vdW-DF2 predicts that CdSiN2 in I-42d (-0.75% biaxial strain in the (001) plane) has an E_strain of 0.948 meV per atom and an avg. in-plane stress (+ = tension) of -1.552 GPa. MS-B86bl gives Ti4MoCo3 in P4/mmm an average DOS within approximately ±0.4 eV of the Fermi level of 0.947 states/eV per atom. r²SCAN+rVV10 predicts that LiC3O3N3H3Cl in R3m, no. 160 has a convex hull distance ΔE_hull of 0.0 meV per atom, a cohesive energy per atom of 4.92 eV/atom and a density ρ of 1.81 g/cc. HSE06+SOC gives electrons in LaAsP4 in P21/m a Seebeck coefficient (1e+18 cm⁻³ doping, 600 K) of -476 μV/K, a Seebeck coefficient (1e+19 cm⁻³ doping, 600 K) of -292 μV/K and a Seebeck coefficient (1e+20 cm⁻³ doping, 600 K) of -124 μV/K.